Calculated properties

| Formula | Symmetry | Method | Electronic heat capacity coefficient γ [mJ/(mol K²)] |
|---|---|---|---|
| In2AlCo4Ge | No. 47 | PBEsol+DMFT | 49.248 |